Formula & Symmetry & Functional & Result \\
\hline
Ag2MnWO6 & R3, rhombohedral & SevenNet-0+D3(BJ) (machine-learned potential) & cell volume V (hexagonal axes) 385.9 Å³; number of formula units Z 3 \\
lead(II) oxide (PbO) & No. 221 & optPBE-vdW & cell volume V 33.46 Å³; number of formula units Z 1 \\
indium arsenate (InAsO$_{4}$) & No. 63 & PBEsol & cell volume V 315.5 Å³; number of atoms in the cell 24 \\
Lu-Pt compound LuPt$_{5}$ & No. 191 & PET-OMat-S (machine-learned potential) & cell volume V (6 atoms) 109.0 Å³ \\
Rb2Mo3O9(TeO3) & R3 & r²SCAN & cell volume V (hexagonal axes) 886.7 Å³; number of formula units Z 3 \\
NbMoS$_{2}$Se$_{2}$ & No. 187 & GFN1-xTB (tight binding) & cell volume V (Z = 1) 105.7 Å³ \\
zirconium tin antimonide Zr$_{5}$Sn$_{3}$Sb & No. 193 & r²SCAN & cell volume V (18 atoms) 403.2 Å³ \\
Mg$_{2}$Ge$_{4}$Te$_{2}$SSe$_{3}$ & No. 8 & r²SCAN & cell volume V 577.1 Å³; number of atoms in the cell 24 \\
InGa5P2Sb4 & P3m1 & MACE-MPA-0 (machine-learned potential) & cell volume V 333.9 Å³; number of formula units Z 1 \\
HfZrNiSi3 & Amm2, orthorhombic & PBEsol & cell volume V (Z = 2) 190.0 Å³; volume per atom 15.84 Å³ \\
calcium zinc silicide Ca$_{2}$ZnSi & No. 225 & mBEEF & cell volume V 387.8 Å³; number of formula units Z 4 \\
platinum nickel palladium silicide Pt$_{2}$NiPdSi$_{4}$ & No. 6 & PBEsol & cell volume V 225.3 Å³; number of formula units Z 2 \\